Simulation summary

crystal  symmetry  method  remark  result
orthoferrite FeTmO3  -  r2SCANh  in its own antiferromagnetic order; 4f moments left out  total spin moment 0.00 μB per formula unit
PtCa2  Pnma, no. 62  DFT (r2SCAN)  -  net magnetic moment 0.00 μB per formula unit
Hf5Ge3  P6_3/mcm, no. 193  DFT (r2SCAN)  -  magnetic moment 0.00 μB/formula unit
YScPt  Pnma  DFT-PBE  -  net magnetic moment 0.00 μB per formula unit
Al2RuCa  Cmcm, no. 63  DFT (r2SCAN)  -  net magnetic moment per f.u. 0.00 μ_B
Fe8Si  C2/m  DFT (r2SCAN)  -  magnetic moment per formula unit 20.21 μB
Mn3Co3Ni2N2  P-4m2  DFT-PBEsol  another spin order may be lower  magnetic moment 10.42 μB per formula unit
AlTh  Cmcm, no. 63  DFT (r2SCAN)  -  net magnetic moment 0.00 μB per formula unit
AlGa2Fe6  C2/m, no. 12  HSEsol  -  magnetic moment 15.99 μB per formula unit
GeSi5C6  P31m  r2SCAN+rVV10  -  magnetic moment 0.00 μB/formula unit
Fe2LaCaO6  P-1, no. 2  DFT (r2SCAN)  -  net magnetic moment 0.00 μB per formula unit
Ta3Ge  I-4  r2SCAN+rVV10  -  net moment 0.00 μB/formula unit
MgTeO3  Pnma  r2SCAN+U  -  net magnetic moment 0.00 μB per formula unit
monoclinic AlGaO3  C2/m, no. 12  DFT (r2SCAN)  -  net magnetic moment 0.00 μB/formula unit
inverse spinel Ga2NiO4  Imma, no. 74  r2SCAN+U  -  net magnetic moment 0.00 μB per formula unit
OsLuH6  R-3m, no. 166  DFT (r2SCAN)  another spin order may be lower  total magnetic moment 0.91 μB per formula unit
GaZn2Cu3  P4/mmm, no. 123  DFT (r2SCAN)  -  net magnetic moment per f.u. 0.00 μ_B
PtCa2Sr  Cmcm, no. 63  r2SCAN+rVV10  -  total spin moment 0.00 μB/formula unit
HfCaO3  R-3, no. 148  r2SCANh  -  total spin moment 0.00 μB per formula unit
UTl2Br4F2  C2/m, no. 12  r2SCAN+U  -  net moment per formula unit 2.00 μB
Cr3VAl4  P4/mmm  WC  another spin order may be lower  magnetic moment 8.67 μB/formula unit
Ni2LiF5  I4_1/amd, no. 141  DFT (r2SCAN)  -  net moment per formula unit 0.00 μB
UHg3Rb2Br6  C2/m, no. 12  r2SCAN+rVV10  -  net magnetic moment 2.00 μB/formula unit
Li2Co3MnO8  R-3m  r2SCAN+U  -  net moment 0.00 μB/formula unit
Al6Fe3Nb  Pmm2, no. 25  DFT (r2SCAN)  -  net magnetic moment per f.u. 0.00 μ_B
fcc RuH  -  DFT-PBE  -  net magnetic moment 0.00 μB per formula unit
Pd13Si2  P-1, no. 2  DFT (r2SCAN)  -  magnetic moment 0.00 μB/formula unit
Ag4Pd5Sm  Cmmm, no. 65  DFT (r2SCAN)  4f moments left out  net magnetic moment 0.00 μB per formula unit
GaBiO3  P4mm, no. 99  r2SCAN+D4  -  net magnetic moment 0.00 μB per formula unit
HfRb2Te3O12  R-3m, no. 166  DFT (r2SCAN)  -  net magnetic moment 0.00 μB/formula unit
CoVAs  Pnma, no. 62  DFT (r2SCAN)  other calculations of this phase find no net moment  net magnetic moment per f.u. 0.98 μ_B
Sn2MgF6  C2/c, no. 15  DFT-PBE  -  total spin moment 0.00 μB/formula unit